DFT results

compound & symmetry & method & energy width ΔE of the hyperbolic window [eV] & mean ε2 over 800–2500 nm (interband only, no Drude term) \\
\hline
Ag6InSb & P-6m2, No. 187 & r2SCAN meta-GGA & 0.00 & 50 \\
AlSr2Zn & R3m, No. 160 & r²SCAN+rVV10 & 0.00 & 27 \\